Calculated properties

We ran PBE on α′-Ag3In and found that its volume of the conventional unit cell is 76.02 Å³, its number of formula units Z is 1 and its volume per atom is 19.01 Å³.